## face-centered cubic titanium
r²SCAN results
unit cell volume: 69.42 Å³
number of atoms in the cell: 4
volume per atom: 17.35 Å³

## fcc gold
AM05 results
volume of the conventional unit cell: 68.90 Å³
number of atoms in the cell: 4

## stannite CuZn₂GaS₄
r²SCAN results
cell volume V (Z = 2): 305.4 Å³

## WC-type tungsten mononitride
rev-vdW-DF2 results
cell volume (2 atoms): 20.38 Å³
volume per atom: 10.19 Å³